Simulation summary

compound & symmetry & method & result \\
\hline
NaCdSb & Pnma & r2SCAN & unit cell volume 323.2 Å³; number of formula units Z 4; volume per atom 26.93 Å³ \\
Sr₂Ag₂CoO₂Se₂ & I4/mmm, #139 & PBEsol & unit cell volume 314.6 Å³; number of formula units Z 2 \\